Crystal, Space group, Case, Functional, Remark, Result, experimental value
V6AlGe, "Pm-3, #200", -, r2SCAN+SOC, doubtful, magnetization M 0.3 Bohr magnetons per atom, -
Na2MgSbH, P4/mmm, -, r2SCAN, -, density of states within about 0.2 eV of the Fermi energy 0.125 states/eV per atom, -
forsterite (Mg2SiO4), -, -, revTPSS, -, enthalpy of formation -2.9 eV atom⁻¹, "formation enthalpy -2173 kJ/mol (forsterite, 298.15 K)"
4H-SiC, "P63mc, #186", chromium interstitial, DD-RSH-CAM, -, zero-phonon energy for electron capture at a centre of charge +2 1.79 eV; lattice relaxation energy for electron capture by the +2 charge state 0.37 eV; mean energy of the phonons coupled to electron capture by a center of charge +2 96 meV; lower bound on the HR factor for electron capture at charge +2 3.9; classical electron capture barrier for charge state +2 1.35 eV; emission maximum assuming radiative electron capture by a center of charge +2 1.42 eV, -